Formula & Symmetry & Theory & Result \\
\hline
KGdGeS4 & P21 & r2SCAN+rVV10 & magnitude of e²qQ/h at the Gd site 241 MHz; highest nuclear quadrupole resonance frequency of gadolinium 129 MHz; zz component of the Ge electric-field-gradient tensor in its principal axis system -2.90 ×10²¹ V/m²; ηQ(Ge) 0.71; magnitude of e²qQ/h at the Ge site 13.7 MHz; highest nuclear quadrupole resonance frequency of germanium 2.19 MHz \\
SrMgZn & P21/c & r2SCAN & magnitude of e²qQ/h at the Mg site 5.32 MHz; highest nuclear quadrupole resonance frequency of magnesium 1.44 MHz; zz component of the Zn electric-field-gradient tensor in its principal axis system -2.12 ×10²¹ V/m²; ηQ(Zn) 0.85; magnitude of e²qQ/h at the Zn site 6.26 MHz; highest nuclear quadrupole resonance frequency of zinc 1.70 MHz \\
Mg2MoB6 & P6/mmm & r2SCAN & magnitude of e²qQ/h at the Mo site 2.51 MHz; highest nuclear quadrupole resonance frequency of molybdenum 0.753 MHz; zz component of the B electric-field-gradient tensor in its principal axis system 1.16 ×10²¹ V/m²; ηQ(B) 0.12; magnitude of e²qQ/h at the B site 1.14 MHz; highest nuclear quadrupole resonance frequency of boron 0.570 MHz \\
Sr3InN3 & P63/m & r2SCAN & magnitude of e²qQ/h at the In site 572 MHz; highest nuclear quadrupole resonance frequency of indium 95.4 MHz; zz component of the N electric-field-gradient tensor in its principal axis system 4.75 ×10²¹ V/m²; ηQ(N) 0.29; magnitude of e²qQ/h at the N site 2.35 MHz; highest nuclear quadrupole resonance frequency of nitrogen 1.93 MHz \\